Computed values

[r²SCAN with HSE06 band edges] Sr3P14 in P2_1/c, hydrogen interstitial: transition level above valence band (+1/-1) = 1.70 eV, transition level below conduction band (+1/-1) = 0.85 eV
[r²SCAN with HSE06 band edges] α-copper indium diselenide, hydrogen interstitial: transition level above valence band (+1/0) = 0.75 eV, transition level below conduction band (+1/0) = 0.01 eV
[HSE06] Ag2SeO3 in P21/c, Cd on Ag's site, site 4e at 0.23 0.08 0.13: transition level above valence band (+1/-1) = 2.94 eV, transition level below conduction band (+1/-1) = 0.40 eV
[HSE06] Tl2GeSe3 in P-1, Sb on Ge's site: transition level above valence band (+1/-1) = 0.73 eV, transition level below conduction band (+1/-1) = 0.87 eV